DFT results

## HoKS$_2$ (No. 166)
r²SCAN+rVV10 results
unit cell volume (hexagonal axes, Z = 3): 301.2 Å³